DFT results

r²SCAN gives YSc2Ru3 [P4/mmm] an interband ε2 (0.5 eV) of 29, an interband ε2 (0.75 eV) of 14, an interband ε2 (1 eV) of 6.6, an interband ε2 (1.25 eV) of 5.8, an interband ε2 (1.5 eV) of 7.2 and an interband ε2 (2 eV) of 10.
r²SCAN+rVV10 predicts that ordered HgTe0.8S0.2 [R3m] has an interband ε2 (3 eV) of 7.3 and an interband ε2 (5 eV) of 7.7.
r²SCAN+rVV10 predicts that CuAu-type CuInSe2 has an interband ε2 (3 eV) of 4.0 and an interband ε2 (5 eV) of 7.9.
r²SCAN predicts that LaPd2 [P6/mmm] has an interband ε2 (0.5 eV) of 15, an interband ε2 (0.75 eV) of 19, an interband ε2 (1 eV) of 15, an interband ε2 (1.25 eV) of 15, an interband ε2 (1.5 eV) of 14 and an interband ε2 (2 eV) of 21.
r²SCAN predicts that Y8Ge3AsS4 [R-3m] has an interband ε2 (0.5 eV) of 3.2, an interband ε2 (0.75 eV) of 5.1, an interband ε2 (1 eV) of 6.5, an interband ε2 (1.25 eV) of 9.5, an interband ε2 (1.5 eV) of 11 and an interband ε2 (2 eV) of 9.4.
r²SCAN predicts that Mg4Pd2Ga3 [C2/m] has an interband ε2 (0.5 eV) of 83, an interband ε2 (0.75 eV) of 64, an interband ε2 (1 eV) of 42, an interband ε2 (1.25 eV) of 31, an interband ε2 (1.5 eV) of 26 and an interband ε2 (2 eV) of 18.
r²SCAN gives Ag5ZnGa2 [Immm] an interband ε2 (0.5 eV) of 94, an interband ε2 (0.75 eV) of 58, an interband ε2 (1 eV) of 45, an interband ε2 (1.25 eV) of 30, an interband ε2 (1.5 eV) of 24 and an interband ε2 (2 eV) of 17.
r²SCAN predicts that ordered Sr0.25Ca0.75Ag2 [R3m] has an interband ε2 (3 eV) of 2.4 and an interband ε2 (5 eV) of 4.6.